Ba3CaIr2O9(10-10) (#164), outermost layer half a plane of O, subsurface O; r²SCAN; direction-averaged surface stress (tensile positive): -0.8 N/m
Li3LaAs2(01-12) (#164), outermost layer As, subsurface Li; r²SCAN; direction-averaged surface stress (tensile positive): 0.2 N/m
barium phosphide(001) (#122), outermost layer 2 Ba, subsurface 2 P; r2SCAN+rVV10; direction-averaged surface stress (tensile positive): 0.3 N/m
LaGeS3(001) (#14), outermost layer S, subsurface GeS; r²SCAN; direction-averaged surface stress (tensile positive): 0.8 N/m
MgAg2In (Fm-3m), (111) surface, ending in half a plane of In over Ag; r²SCAN; direction-averaged surface stress (tensile positive): 1.3 N/m
NbAs2 (C2/m), (10-1) surface, ending in As over As and Nb; r²SCAN; direction-averaged surface stress (tensile positive): 1.7 N/m
tungsten trioxide(001) (#57), outermost layer half a plane of O, subsurface WO2; r²SCAN; direction-averaged surface stress (tensile positive): 4.9 N/m
SnO (Pmn21), (130) surface, ending in O (out of SnO) over Sn (out of SnO) and SnO; r2SCAN+rVV10; direction-averaged surface stress (tensile positive): 0.2 N/m
LaNiPdSi2(001) (#119), outermost layer half a plane of La, subsurface Si; r²SCAN; direction-averaged surface stress (tensile positive): 1.4 N/m
milotaite (PdSbSe), (110) surface, outermost layer Se, subsurface Pd2SbSe; r²SCAN; direction-averaged surface stress (tensile positive): 0.7 N/m
CuAl2-type Zr2Rh(211), outermost layer Rh, subsurface Zr; r²SCAN; direction-averaged surface stress (tensile positive): 1.6 N/m
uranium nitride bromide(001) (#129), outermost layer Br, subsurface U; r2SCAN+rVV10; direction-averaged surface stress (tensile positive): 1.0 N/m
HZO(110) (#109), outermost layer 2 O, subsurface HfZr; r²SCAN; direction-averaged surface stress (tensile positive): 0.7 N/m
Zr2InN(10-11) (#166), outermost layer half a plane of N, subsurface Zr; r²SCAN; direction-averaged surface stress (tensile positive): 0.8 N/m
SrAg2 (Imma), (001) surface, ending in 2 Ag over Sr; r²SCAN; direction-averaged surface stress (tensile positive): 0.7 N/m
Mo3Al8(401) (#12), outermost layer Mo3Al8, subsurface Mo3Al8; r²SCAN; direction-averaged surface stress (tensile positive): 1.3 N/m
Tl2HfSe3(10-1) (#11), outermost layer Tl, subsurface Se; r2SCAN+rVV10; direction-averaged surface stress (tensile positive): 0.2 N/m
Ti3ZnO(130) (#63), outermost layer Zn, subsurface 3 Ti; r²SCAN; direction-averaged surface stress (tensile positive): 1.9 N/m
Zr6CoAs2 (P-62m), (10-10) surface, ending in Zr over As; r²SCAN; direction-averaged surface stress (tensile positive): 0.0 N/m
Sr2Pt2In (C2/c), (001) surface, ending in half a plane of In over Sr; r²SCAN; direction-averaged surface stress (tensile positive): 1.2 N/m
rock-salt scandium phosphide(110), outermost layer half a plane of ScP, subsurface ScP; r²SCAN; direction-averaged surface stress (tensile positive): 0.8 N/m
Ge5Te4Se(1110) (#139), outermost layer Ge5Te4Se, subsurface Ge5Te4Se; r2SCAN+rVV10; direction-averaged surface stress (tensile positive): 0.8 N/m
La4C2Br5(011) (#71), outermost layer half a plane of Br, subsurface Br and La; r2SCAN+rVV10; direction-averaged surface stress (tensile positive): 0.2 N/m
black zinc diphosphide(110), outermost layer 2 Zn, subsurface ZnP; r²SCAN; direction-averaged surface stress (tensile positive): -0.1 N/m
SrMo3O6(PO4)2 (P21/m), (001) surface, ending in O over O and O; r2SCAN+U; direction-averaged surface stress (tensile positive): 1.2 N/m
Nd2US5(001) (#62), outermost layer S, subsurface 3 S; r²SCAN (remark: 4f levels left out); direction-averaged surface stress (tensile positive): 1.4 N/m
β-BaZn2As2(001) (#139), outermost layer half a plane of Ba, subsurface As; r²SCAN; direction-averaged surface stress (tensile positive): -0.6 N/m
C14 YOs2(10-11) (#194), outermost layer half a plane of Os, subsurface YOs; r²SCAN; direction-averaged surface stress (tensile positive): 2.9 N/m
Sr2Bi(103) (#139), outermost layer half a plane of Sr, subsurface Sr and Bi; r2SCAN+rVV10; direction-averaged surface stress (tensile positive): 0.5 N/m
bismuth nickelate(121) (#11), outermost layer 3 O, subsurface O; r2SCAN+U; direction-averaged surface stress (tensile positive): 1.0 N/m
TbAu2Si2(101) (#139), outermost layer half a plane of Tb, subsurface Au; r²SCAN; direction-averaged surface stress (tensile positive): 0.6 N/m
Cr3S4-type FeTi2S4(100) (#12), outermost layer half a plane of Fe, subsurface S; r²SCAN; direction-averaged surface stress (tensile positive): -1.1 N/m